r2SCAN meta-GGA gives a monoclinic CuGaSeS(110) slab (Cc) (Cu termination above Se and Cu and, on the other side, Se termination above Ga) a surface energy averaged over both terminations of 0.50 J m⁻² and an isotropic part of the mean tensile surface stress of 0.2 N/m.

r2SCAN meta-GGA gives the (0001) surface of YAuSn (P63mc) (ending in half a plane of Y over Au and, on the other side, ending in half a plane of Y over Sn) a surface energy averaged over both terminations of 1.31 J m⁻² and an isotropic part of the mean tensile surface stress of 0.5 N/m.